Simulation summary

1. CsAg2F6 [R-3]: r2SCAN E above hull 9 meV per atom, crystal binding energy relative to isolated atoms 3.02 eV atom⁻¹, density ρ 4.75 g/cm^3
2. amorphous B62Ca21Si17 oxynitride with 32% N: r²SCAN+rVV10 (remark: a learned potential made the glass) average Born effective charge of B 2.08 e, average Born effective charge of Ca 2.41 e, average Born effective charge of N -2.00 e, average Born effective charge of O -1.75 e, average Born effective charge of Si 3.18 e
3. V5CrGa2 [I4/mmm]: r2SCAN magnetic moment 0.00 μ_B/atom
4. Y₃MgCu₈ [R3m, No. 160]: r2SCAN electronic density of states at the Fermi level N(EF) 0.61 per eV per atom
5. WCu₂Ni [P4/mmm, No. 123], with the lattice vectors of WRu₂Ni: HSE06 wavenumber of the lowest-lying optical phonon at the Brillouin zone centre (negative if imaginary) 135.0 cm^-1
6. Sc₃AsO₇ [C222₁, No. 20]: r2SCAN electron effective mass me* along the a direction 1.1 m0, me*[001] 1.5 m0, electron effective mass along b 3.7 m0
7. RbK₂Tl₃Cl₆ [C2/m, No. 12]: r²SCAN+rVV10 NN K–Cl separation 3.10 Å, NN Tl–Cl separation 3.12 Å, NN Rb–Cl separation 3.20 Å
8. BaTa2N4 [Cc], holes: r²SCAN+SOC thermopower S with 1e+18 carriers/cm³ at 600 K 744 μV/K, thermopower S with 1e+19 carriers/cm³ at 600 K 546 μV/K, thermopower S with 1e+20 carriers/cm³ at 600 K 349 μV/K, thermopower S with 1e+21 carriers/cm³ at 600 K 159 μV/K